Simulation summary

r2SCAN meta-GGA gives alpha-scandium (at 4.5 GPa) a ρλ perpendicular to the c-axis of 14.05 10⁻¹⁶ Ω m² and a (ρλ)_c of 4.942 10⁻¹⁶ Ω m². DFT-LDA gives a neutral Si interstitial in BaSi6N8O (space group Imm2) (32-atom cell) a computed E_gap (HOMO-LUMO) of 1.017 eV. r2SCAN+rVV10 predicts that Sr2BN2I (space group P63/mmc) has a cohesive energy E_c of 5.05 eV/atom. DFT (PBE) predicts that Ta3Ni2Si3 (space group Cmcm) (no spin) has a theoretical density of 11.04 g/cc, a cohesive energy E_c of 6.61 eV/atom and a density of states at the Fermi level of 0.44 per eV per atom. DFT (PBE) predicts that KFeH3 (space group P63/mmc) (no spin) has a theoretical density of 2.61 g/cc and a cohesive energy E_c of 2.60 eV/atom. r2SCAN meta-GGA predicts that Heusler Pd2TiSn (space group Fm-3m) has a mean atomic volume of 17 Å³/atom. r2SCAN meta-GGA predicts that ZrRu2B (space group Fm-3m) has a theoretical density of 9.31 g/cc, a cohesive energy E_c of 6.10 eV/atom and a density of states at the Fermi level of 0.87 per eV per atom. r2SCAN+rVV10 gives BaSb2O4 (space group C2/c) a theoretical density of 6.11 g/cc, a formation energy ΔE_cp relative to the most competing phases of 34 meV/atom and a cohesive energy E_c of 4.73 eV/atom.